Computed values

Q: What does r²SCAN give for AlSrLi$_4$ in P6/mmm?
A: The clean-limit coherence length (r2SCAN) is 1098 nm, the intrinsic London penetration depth calculated with r²SCAN is 57 nm, the r2SCAN-calculated λ × mean-squared phonon energy is 221 meV², the logarithmic moment ω$_{log}$ of the Eliashberg spectral function at the r2SCAN level is 17.4 meV and the depairing critical current density in the clean limit is 2.83 MA/cm².

Q: What does r2SCAN+rVV10 give for the orthorhombic SrCaSn (100)/monoclinic TaON (100) interface?
A: The W$_{sep}$ is 1.36 J/m^2, the minimum distance across the interface d$_{min}$ is 2.29 Å and the interface dipole (ID) is -2.71 eV.

Task: estimate the r²SCAN result for CsMgPO4·6H2O in F-43m.
Answer: powder SHG coefficient 0.83 pm/V, maximum second-order NLO coefficient d for co-polarized fundamental and SH waves 1.14 pm/V, refractive index 1.50 and Miller's ratio 0.426 pm/V

Q: What does r²SCAN give for AlFe$_2$Si in Pm-3m?
A: The density of states at the Fermi level is 0.65 per eV per atom.

Task: estimate the r²SCAN result for WSnAg$_2$O$_6$ in R3.
Answer: average volume per atom 14 Å³ per atom

Experimentally, NbC (Fm-3m) has a Debye temperature of 761 K (calorimetric, per gram-atom of alloy, low-temperature heat capacity).
Q: What does r2SCANh give for B1 NbC?
A: The Debye temperature θ$_D$ is 792 K.

Q: What does HSE give for the (110) surface of CoPtNi3Al3 in P4mm (6.0 Å film)?
A: The calculated energy gap is 0.0 eV.

Q: What does r²SCAN give for MoZnO$_4$ in P2/c?
A: The d$_{NN}$(Mo–O) is 1.78 Å and the d$_{NN}$(Zn–O) is 2.01 Å.

Task: estimate the r²SCAN result for the Te 3d core level of SnPb$_7$Te$_8$ in Fm-3m (reference: NiTe2, in space group 164).
Answer: binding energy with respect to the top of the valence band 572.27 eV, ΔBE -0.35 eV, initial-state core-level shift -0.85 eV and final-state screening contribution to the chemical shift 0.51 eV

Q: What does HSE give for TaGaSrO$_5$ in C2/c (temperature: 300)?
A: The lattice thermal conductivity along the c axis at 300 K (BTE, HSE06) is 4.64 W m⁻¹ K⁻¹.

Task: estimate the r2SCAN+SOC result for Au4I3Cl in Cmm2.
Answer: spin splitting ΔE$_{VB}$ 0.00 meV, spin splitting Δ$_{CB}$ 9 meV and spin-splitting coefficient α$_{CB}$ 0.24 eV Å

Q: What does r²SCAN give for the S$_{O}$ defect (next to 2 Fe and 2 Ti) in Ti$_2$FeO$_5$ in P-1 (1 in 20)?
A: The calculated largest energy gap near the Fermi level is 0.699 eV and the calculated energy gap between occupied and unoccupied states is 0.331 eV.

Q: What does r²SCAN give for Fe2RuIr9 in P4/mmm?
A: The d$_{NN}$(Fe–Ir) is 2.67 Å, the d$_{NN}$(Ir–Ir) is 2.69 Å and the d$_{NN}$(Ru–Ir) is 2.69 Å.

Task: estimate the r²SCAN result for GaRh$_5$Fe$_2$ in Pbam.
Answer: d$_{NN}$(Rh–Ga) 2.51 Å and d$_{NN}$(Fe–Rh) 2.57 Å

Task: estimate the r²SCAN result for Zn$_3$Sr$_2$Si in Fmmm.
Answer: d$_{NN}$(Zn–Si) 2.46 Å and d$_{NN}$(Sr–Zn) 3.33 Å

Q: What does r2SCAN+rVV10 give for Fm-3m NaF(100) on Fm-3m BaSe(100), fit 2?
A: The W$_{sep}$ is 0.357 J/m^2, the minimum distance across the interface d$_{min}$ is 2.87 Å and the interface dipole (ID) is -0.868 eV.

Task: estimate the SevenNet-l3i5 (machine-learned potential) result for Ga$_3$Fe$_4$Ge in P4/mmm.
Answer: softest optical mode frequency at q = 0 (negative if unstable) 83.11 cm-1

Q: What does r2SCAN+U give for W$_2$Mn$_2$LaSr$_3$O$_{12}$ in P2$_1$?
A: The E(VB) − E(VB−1) in the spin channel of the valence-band maximum is 0.68 eV.

Task: estimate the the study of a defect in HSE06 (with r2SCAN+rVV10's lattice and size correction) result for interstitial Cu in I-Cu2MoS4 in I-42m.
Answer: donor ionisation energy E$_C$ − E$_D$ calculated with HSE06 0.57 eV and HSE06 depth of the defect's deepest level from the nearer band edge 0.57 eV

Q: What does r²SCAN give for Ga$_2$IrZr$_2$ in P4/mbm?
A: The free-carrier plasma energy without interband screening is 3.13 eV, the minimum unscreened plasma energy over polarizations is 2.56 eV, the lowest-energy plasmon is 16.40 eV, the opaque-surface solar absorptance α$_{sol}$ is 48 %, the light transmittance τ$_v$ of a 10 nm layer is 22 % and the hyperbolic window width is 0.00 eV.

Task: estimate the r²SCAN result for EuOs$_{2}$P$_{2}$ in I4/mmm.
Answer: lightness (L*) 68, CIELAB red-green coordinate a* 1, b* value 0.00 and C* value in CIELAB color space 1

Task: estimate the r2SCAN+rVV10 result for amorphous indium aluminum gallium tin oxide (Al/(In+Al+Ga+Sn) = 0.16, Ga/(In+Al+Ga+Sn) = 0.15, Sn/(In+Al+Ga+Sn) = 0.07) (remark: a learned potential made the glass; this method failed its lab check; its conductivities tend to be low).
Answer: thermal conductivity (Allen-Feldman, 300 K) 0.787 W m⁻¹ K⁻¹ and thermal diffusivity coefficient at 300 K 0.316 mm²/s

Q: What does OFR2 give for TiRuNiAl in F-43m?
A: The heat of formation is -0.7 eV atom⁻¹.

Q: What does r2SCAN+rVV10 give for YBr$_2$Cl in C2/m?
A: The d$_{NN}$(Y–Cl) is 2.64 Å and the d$_{NN}$(Y–Br) is 2.79 Å.

As measured, NaZnMoO4(OH) (Pnma) has a density of 3.965 g/cm³ (single crystal, calculated from lattice parameters, X-ray).
Task: estimate the r2SCAN+rVV10 result for NaZnMoO4(OH) in Pnma.
Answer: ρ$_{calc}$ 4.06 g/cm3, decomposition energy (negative if stable) -1 meV/atom and cohesive energy (E$_{coh}$) 4.74 eV atom⁻¹

Task: estimate the r²SCAN result for ZnBi$_2$S$_4$ in C2/m.
Answer: hull distance 68 meV/atom, cohesive energy (E$_{coh}$) 3.07 eV atom⁻¹, ρ$_{calc}$ 6.09 g/cm3 and spin-orbit-corrected formation energy per atom -0.427 eV atom⁻¹

Q: What does r²SCAN give for AgRh$_2$Gd$_3$ in P4/mmm?
A: The Rh atomic magnetic moment μ(Rh) is -0.26 μB and the Ag atomic magnetic moment μ(Ag) is 0.04 μB.

Task: estimate the r²SCAN result for Sn$_4$Zr$_3$Y$_2$ in P2$_1$/c.
Answer: plasma energy 1.84 eV, √⟨v_F²⟩ 2.26 ×10⁵ m/s, resistivity–mean free path product (ρλ) 35.3 ×10⁻¹⁶ Ω m², lowest plasma frequency ω$_p$ 1.64 eV, maximum plasma energy ħω_p 2.06 eV and resistivity–mean free path product along the best axis 29.9 ×10⁻¹⁶ Ω m²

Task: estimate the GGA-PBEsol result for InGa$_5$N$_6$ in P3m1.
Answer: average volume per atom 12 Å³ per atom

Task: estimate the GGA-PBEsol result for Al$_2$Au$_2$MgBa (11-20) in P-3m1 (6.7 Å film).
Answer: workfunction 3.7 eV

Task: estimate the r²SCAN result for Pb$_3$Li$_{14}$Cs$_2$O$_{14}$ in Immm.
Answer: avg. Bader vol. (Cs) 30.8 Å3, avg. Bader vol. (Li) 3.0 Å3, avg. Bader vol. (Pb) 14.0 Å3 and avg. Bader vol. (O) 16.7 Å3

Task: estimate the r²SCAN result for Sc3TaN4 in P63/mmc.
Answer: average volume per atom 11 Å³ per atom